When monoclinic ordered Sn₀.₂₅Ge₀.₇₅Se in No. 12 is calculated with PET-MAD-S 1.6 (machine-learned potential), the cell volume (16 atoms) is 380.7 Å³. We ran r2SCAN+D4 on Li2(H2PO4)2·H2O in P1 and found that its unit cell volume is 179.2 Å³ and its number of atoms in the cell is 19. When B2 RuTi in No. 221 is calculated with PBEsol, the unit-cell volume is 28.22 Å³, the number of formula units Z is 1 and the volume per atom is 14.11 Å³. When tetragonal HfSc₅Ru₄Ga₂ in No. 139 is calculated with r2SCAN+D3(BJ), the unit cell volume (24 atoms) is 405.0 Å³ and the volume per atom is 16.87 Å³. When trigonal Hg₆S₅Te in No. 156 is calculated with Stillinger-Weber (force field), the cell volume V is 315.7 Å³ and the number of atoms in the cell is 12. We ran PBEsol on tetragonal Ti₄Nb₃WCu₄ in No. 107 and found that its volume of the conventional unit cell (24 atoms) is 357.1 Å³. We ran SevenNet-0 (machine-learned potential) on TaPd2Ni in I4/mmm and found that its conventional cell volume (8 atoms) is 116.6 Å³. We ran CHGNet 0.3.0 (machine-learned potential) on monoclinic ZnWO₄ and found that its unit cell volume (Z = 2) is 138.8 Å³. We ran r2SCAN+rVV10 on orthorhombic Bi₄Se₃S₃ in No. 31 and found that its cell volume is 541.4 Å³ and its number of formula units Z is 2. When rhombohedral Sr₂FeAgO₆ in No. 148 is calculated with MS-PBEl, the cell volume V (hexagonal axes, Z = 3) is 376.0 Å³ and the volume per atom is 12.53 Å³. We ran r2SCAN on rhombohedral ordered Ge₀.₄Sn₀.₆ in No. 166 and found that its unit cell volume (hexagonal axes, 30 atoms) is 903.1 Å³ and its volume per atom is 30.10 Å³. We ran PBE+D3(BJ) on rhombohedral Ca₃AsPO₈ in No. 160 and found that its unit cell volume (hexagonal axes) is 472.9 Å³ and its number of formula units Z is 3. When C15 NaAu₂ is calculated with LDA, the cell volume V is 465.9 Å³ and the number of atoms in the cell is 24. When trigonal VHf₂S₆ in No. 162 is calculated with rVV10, the unit cell volume is 190.3 Å³, the number of formula units Z is 1 and the volume per atom is 21.14 Å³. When orthorhombic MgInAl₂As₃Se in No. 25 is calculated with HSE06, the volume of the conventional unit cell (Z = 1) is 200.8 Å³. When tetragonal Ru₂VO₄F₂ in No. 136 is calculated with r2SCAN+U, the unit cell volume is 196.4 Å³, the number of atoms in the cell is 18 and the volume per atom is 10.91 Å³.